Calculated properties

PBEsol+DMFT predicts that FeGa4In in I4/mcm, no. 140 has a linear specific heat coefficient γ of 22.170 mJ/(mol K²). r²SCAN predicts that Li2Sc2IrPdSn2 in P-4m2 has a ΔE_hull of 0.0 meV atom⁻¹, a cohesive energy of 4.43 eV per atom, a density of states at the Fermi level of 0.42 per eV per atom, a γ_band of 7.92 mJ/(mol K²), a ρ_calc of 7.82 g/cc and a ΔE_f with SOC of -0.806 eV per atom. r²SCAN predicts that BiCmRu2O7 in Imma, no. 74 has a ΔE_hull of 9 meV atom⁻¹, a cohesive energy of 5.26 eV per atom, a density of states at the Fermi level of 0.17 per eV per atom, a γ_band of 0.48 ×10⁻⁴ k_B/K per atom, a ρ_calc of 9.26 g/cc and a net magnetisation of 0.00 μB per formula unit. PBEsol+DMFT gives the (10-10) V2W surface in P6_3/mmc, no. 194 (8.5 Å thick film) a linear specific heat coefficient γ of 7.068 mJ/(mol K²).